Calculated properties

Pd₁₂NbZr₃ [P4/mmm] by r2SCAN → states at the Fermi level 0.39 per eV per atom
ScCu4Au [F-43m] by SevenNet-0 (machine-learned potential) (remark: without LO-TO splitting) → highest zone-center phonon 314 cm-1
Ag₂ZrHf [P4mm] by MACE-MPA-0 (machine-learned potential) (remark: doubtful: it relaxed to a cell whose proportions differ from the given one's by over 8%) → formation energy -0.1 eV/atom
Cu₅CsSe₃ (100) [Pmma], film thickness 9.9 Å by PBEsol → work function 4.1 eV
Ga₃RuLa₄ [Pmm2] by r2SCAN → mean Bader charge (La) 1.16 e, mean Bader charge (Ru) -1.29 e, mean Bader charge (Ga) -1.12 e
Lu₃LaSe₄F₄ [Imm2] by PBEsol → mean electronic relative permittivity 5.314, long-wavelength refractive index (mean over directions) 2.305
Zn₂PbSeTe₂ [P3m1] by PBEsol → formation energy -0.3 eV/atom
V2CP MAX phase [P63/mmc] by r2SCAN → rms displacement along one axis at 0 K (V) 0.037 Å, rms displacement along one axis at 0 K (C) 0.050 Å, rms displacement along one axis at 0 K (P) 0.042 Å
AgNa₂I₃ [Immm] by PBEsol → computed smallest direct gap 2.465 eV
CdSb [Pbca] by r2SCAN → computed least direct gap 0.57 eV
Pd₂As [Amm2] by r2SCAN → absorption of a small sphere in water (400 to 700 nm) 17 μm²/μm³, absorption of a small sphere in water (700 to 1350 nm) 5.0 μm²/μm³
SnAl₃In₂Ba₅ [P6̄m2] by r2SCAN (remark: metallic, and in good metals electrons carry most of the heat) → bulk over shear modulus 1.79, longitudinal sound speed 3.29 km/s, transverse sound speed 1.86 km/s, mean sound speed 2.07 km/s, Debye temperature 190 K, minimum lattice thermal conductivity 0.37 W/(m K)